Computed values

Within DFT-r2SCAN, the Na-Ir-In compound NaIrIn5 in P4/mmm, No. 123 is found to have a unit cell volume (Z = 1) of 160.2 Å³ and a volume per atom of 22.89 Å³. K4Cu4SeS3 in Imm2, No. 44 was studied in N12, where its unit cell volume equals 526.1 Å³ and its number of formula units Z equals 2. the Sc-V compound Sc7V in P-6m2, No. 187 was studied in PET-OMat-S (machine-learned potential), where its unit cell volume equals 185.4 Å³ and its number of formula units Z equals 1. Within DFT (LDA), SnPb2GeSe4 in P4/mmm, No. 123 is found to have a unit cell volume of 205.5 Å³, a number of formula units Z of 1 and a volume per atom of 25.69 Å³.